DFT results

PBE predicts that rock-salt ytterbium monoarsenide has a unit cell volume of 195.7 Å³, a number of atoms in the cell of 8 and a volume per atom of 24.46 Å³.